Simulation summary

Crystal	Symmetry	System	Functional	Remark	Result
Ag1 Cu3 Se2	C2/m	-	MACE-MPA-0 (machine-learned potential)	-	lowest optical phonon at the zone centre (negative if imaginary) 33.98 cm⁻¹
RuRhPt4Al6	I4/mmm	-	DFT-HSE06	without LO-TO splitting	highest zone-center phonon 383 cm-1
alpha-WC	-	dilute solid solution of gold	DFT-r2SCAN	it replaces W	heat of solution at saturation 5.27 eV; change of volume 3.1 Å³ per solute atom
Bi1 Sb1 Se4	P-1	-	HSE06+D3	-	computed band gap 1.21 eV
Hf2 Mg1 N4 Zr1	Imma	-	DFT-HSE06	-	computed band gap 0.00 eV
Ag1 O5 Te1 V1	Pbcm	-	r²SCAN+U	-	density 5.43 g/cm³
Co1 Pt1 Te4	P2/m	-	r²SCAN+rVV10	-	reflectance (450 nm) 54 %; reflectance (550 nm) 58 %; reflectance (633 nm) 55 %; reflectance (650 nm) 55 %
Au1 Ga2 La1	R-3m	-	DFT-PBEsol	-	computed band gap 0.00 eV